Task: estimate the a learned potential, quasi-harmonic to first order, on a structure that the potential relaxed and DFT didn't result for Co3IrAs4 in Pm.
Answer: direction-averaged linear CTE at room temperature (MLIP) 11.3 ppm/°C, mean linear thermal expansion coefficient from 300 to 1000 K predicted by a machine-learning potential 11.9 ppm/°C, Grüneisen parameter γ at room temperature (MLIP) 1.95 and thermal pressure coefficient at room temperature from a machine-learning potential 5.41 MPa/K